Calculated properties

We ran HSE06 hybrid DFT on BaSr2NiS3O (C2/c) (remark: doubtful: the cell and its end members may not have kept one structure) and found that its energy of mixing from BaSr2NiO4 and BaSr2NiS4 in the C2/c structure is 134.4 meV/atom.